{"compound": "zinc-blende BP", "method": "PET-OMAD-S (machine-learned potential)", "mean linear thermal expansion coefficient at 300 K [10⁻⁶/K]": 2.803, "mean Grüneisen parameter at 300 K": 0.618, "heat capacity at constant pressure at 300 K [J/(mol K)]": 30.26, "entropy at 298.15 K [J/(mol K)]": 21.52, "measured": "linear thermal expansion coefficient = 3.65 10⁻⁶/K (zincblende), heat capacity = 29.6 J/(mol K) (cubic), standard entropy = 26.8 J/(mol K) (zincblende, 298.15 K)"}